[r²SCAN with spin-orbit coupling, by independent particles and with the shift to HSE06's gap] WSi₂P₄ (P6₃/mmc), gap: HSE06, wavelength: 589, thickness: 500: spread of the onset of absorption between polarisations with spin-orbit coupling = 1.49 eV, absorption coefficient at 589 nm with spin-orbit coupling = 10.74 per μm, limiting solar efficiency of a film 500 nm thick with spin-orbit coupling = 15.1 %, electronic permittivity by independent particles with spin-orbit coupling = 14.38